{"compound": "W₄B", "space_group": "Pmmm, No. 47", "method": "r²SCAN", "cell volume V [Å³]": 141.8, "number of formula units Z": 2}
{"compound": "RuH₃", "space_group": "Pm3̄m, No. 221", "method": "rSCAN", "cell volume V (4 atoms) [Å³]": 22.03, "volume per atom [Å³]": 5.507}
{"compound": "ZrW₂TiC₄", "space_group": "C2/m, No. 12", "method": "BLYP", "volume of the unit cell [Å³]": 183.2, "number of formula units Z": 2, "volume per atom [Å³]": 11.45}
{"compound": "TaRh₆Sb", "space_group": "Pmma, No. 51", "method": "r²SCAN", "unit-cell volume [Å³]": 236.5, "number of atoms in the cell": 16}
{"compound": "Pb2CaNSb", "space_group": "P4/mmm", "method": "DFT-LDA", "cell volume V [Å³]": 115.5, "number of atoms in the cell": 5}
{"compound": "Ga3AsSb2", "space_group": "Imm2", "method": "GGA-PBE", "unit-cell volume [Å³]": 334.4, "number of formula units Z": 2}
{"compound": "NaBiHf2O6", "space_group": "Imm2", "method": "r2SCAN+D3(BJ)-ATM", "conventional cell volume [Å³]": 262.0, "number of atoms in the cell": 20}
{"compound": "ReTe₂", "space_group": "Pa3̄, No. 205", "method": "AM05", "unit-cell volume (12 atoms) [Å³]": 270.3}
{"compound": "MgGe₂", "space_group": "P4₂/mnm, No. 136", "method": "rev-vdW-DF2", "volume of the unit cell (Z = 2) [Å³]": 151.5}
{"compound": "Ni₉Ge₂Si", "space_group": "P3̄m1, No. 164", "method": "r²SCAN", "cell volume V [Å³]": 129.7, "number of atoms in the cell": 12}
{"compound": "TlAt", "space_group": "Fm3̄m, No. 225", "method": "optB88-vdW", "volume of the unit cell (8 atoms) [Å³]": 368.5}
{"compound": "hexagonal ZrO", "space_group": "P-62m", "method": "r²SCAN", "unit cell volume [Å³]": 77.22, "number of atoms in the cell": 6, "volume per atom [Å³]": 12.87}
{"compound": "YCd4BiO4", "space_group": "P4/mmm", "method": "GGA-PBE", "volume of the conventional unit cell (Z = 1) [Å³]": 190.0}
{"compound": "KNaSiF₆", "space_group": "F4̄3m, No. 216", "method": "r²SCAN", "volume of the conventional unit cell [Å³]": 497.2, "number of formula units Z": 4}
{"compound": "B2 LaMg", "method": "DFT-LDA", "unit cell volume (Z = 1) [Å³]": 59.70}
{"compound": "Al₂CS", "space_group": "P3̄m1, No. 164", "method": "optB86b-vdW", "cell volume [Å³]": 124.2, "number of atoms in the cell": 8}